{"compound": "Pd2NbAl", "space_group": "P4/mmm, No. 123", "method": "DFT (r2SCAN)", "hull distance [meV per atom]": 13, "energy of cohesion [eV atom⁻¹]": 5.18, "electronic density of states at the Fermi level N(E_F) [per eV per atom]": 0.58, "γ_bare [mJ/(mol K²)]": 5.48, "D_calc [g/cm3]": 9.15}
{"compound": "ordered Na1.5Li0.5CrS3", "space_group": "C2/m, No. 12", "method": "DFT (r2SCAN)", "hull distance [meV per atom]": 118, "energy of cohesion [eV atom⁻¹]": 3.55, "electronic density of states at the Fermi level N(E_F) [per eV per atom]": 0.34, "γ_bare [mJ/(mol K²)]": 4.86, "D_calc [g/cm3]": 2.85}
{"compound": "V2NiPt9", "space_group": "P4/mmm, No. 123", "method": "DFT (r2SCAN)", "hull distance [meV per atom]": 0.0, "energy of cohesion [eV atom⁻¹]": 5.82, "electronic density of states at the Fermi level N(E_F) [per eV per atom]": 0.92, "γ_bare [mJ/(mol K²)]": 25.9, "D_calc [g/cm3]": 18.16, "DFT+SOC formation energy [eV atom⁻¹]": -0.383}
{"compound": "Mg3RuZn8", "space_group": "P3m1", "method": "DFT (r2SCAN)", "hull distance [meV per atom]": 30, "energy of cohesion [eV atom⁻¹]": 2.09, "electronic density of states at the Fermi level N(E_F) [per eV per atom]": 0.18, "γ_bare [mJ/(mol K²)]": 5.2, "D_calc [g/cm3]": 6.45}
{"compound": "Y2Zn3", "space_group": "Fdd2, No. 43", "method": "DFT (r2SCAN)", "hull distance [meV per atom]": 71, "energy of cohesion [eV atom⁻¹]": 2.89, "electronic density of states at the Fermi level N(E_F) [per eV per atom]": 0.87, "γ_bare [mJ/(mol K²)]": 10.20, "D_calc [g/cm3]": 5.89}
{"compound": "SrRu2Si2", "space_group": "I4/mmm, No. 139", "method": "DFT (r2SCAN)", "hull distance [meV per atom]": 23, "energy of cohesion [eV atom⁻¹]": 5.48, "electronic density of states at the Fermi level N(E_F) [per eV per atom]": 0.36, "γ_bare [mJ/(mol K²)]": 4.25, "D_calc [g/cm3]": 6.26}
{"compound": "CeMnNi4", "space_group": "F-43m", "method": "DFT (r2SCAN)", "hull distance [meV per atom]": 6, "energy of cohesion [eV atom⁻¹]": 4.61, "electronic density of states at the Fermi level N(E_F) [per eV per atom]": 0.45, "γ_bare [mJ/(mol K²)]": 6.36, "D_calc [g/cm3]": 8.64}
{"compound": "Y2W4Zn3C3", "space_group": "C2/c, No. 15", "method": "DFT (r2SCAN)", "hull distance [meV per atom]": 58, "energy of cohesion [eV atom⁻¹]": 5.87, "electronic density of states at the Fermi level N(E_F) [per eV per atom]": 0.46, "γ_bare [mJ/(mol K²)]": 13.0, "D_calc [g/cm3]": 10.83, "DFT+SOC formation energy [eV atom⁻¹]": -0.242}